Simulation summary

orthorhombic ErMoB4 in Pbam, No. 55 / r2SCAN shifted to the HSE06 gap (remark: 4f levels left out) / theoretical E_onset − Eg 0.15 eV / direct-transition absorption onset at α = 10 × 10⁴ cm⁻¹ 0.98 eV / direct contribution to the absorption coefficient at 589 nm 55 per μm / ideal solar cell efficiency for a 0.5 μm thick absorber with direct absorption only 14.9 %